DFT results

Ag16 Cd7 Se24 Si8 Tc1 Te8 (Cm, #8) was studied in r²SCAN+rVV10, where its net magnetic moment equals 0.00 μB/formula unit. Within r²SCAN+rVV10, Bi1 Ca1 In2 (P4/mmm, #123) is found to have a magnetic moment of 0.00 μB/formula unit. Within HSE, Cs1 La1 Mo1 O6 Ra1 (F$\bar{4}$3m, #216) is found to have a total spin moment of 0.00 μB per formula unit. Ba6 N2 Po3 (R$\bar{3}$c, #167) was studied in r²SCAN+rVV10, where its total magnetic moment equals 0.00 μB per formula unit. Cu1 K1 Se4 Y2 (Cmcm, #63) was studied in r²SCAN, where its total magnetic moment equals 0.00 μB per formula unit. Cl4 Cs1 I1 Ti2 (Cmmm, #65) was studied in r²SCAN+U+rVV10, where its total magnetization per formula unit equals 0.00 Bohr magnetons. Within r²SCAN, Sc4S3 (Cmmm) is found to have a magnetic moment of 0.00 μB/formula unit. Within r²SCAN, Ag3 Ga1 O4 Pd1 (P4/nmm, #129) is found to have a total magnetic moment of 0.00 μB per formula unit. Within r²SCAN+rVV10, F35 K16 Mg9 N1 Sr2 (Imm2, #44) is found to have a net magnetic moment of 0.00 μB/formula unit. Within r²SCAN, NbSb2 (C2/m) is found to have a magnetic moment of 0.00 μB per formula unit. Within GGA-PBEsol, Ni1 O2 Pr1 (P4/mmm, #123) (remark: another spin order may be lower) is found to have a net moment per formula unit of 1.87 μB. Within r²SCAN, Gd2 O5 Zr1 (P2$_1$/c, #14) (remark: the magnetic order is undecided) is found to have a net moment of 0.00 μB/formula unit. Within r²SCAN+rVV10, Na2InAlSn4 (P21) is found to have a magnetic moment of 0.00 μB/formula unit. Bi15 O48 W1 Y16 (R3, #146) was studied in r²SCAN (remark: the magnetic order is undecided), where its magnetic moment equals 3.00 μB per formula unit. Within r²SCAN, Cd2 Mn3 O8 (C2/m, #12) is found to have a net magnetic moment of 0.00 μB per formula unit. Within GGA-PBEsol, Fe1 Ru1 (R$\bar{3}$m, #166) (remark: not the ground state) is found to have a magnetic moment per formula unit of 1.95 μB.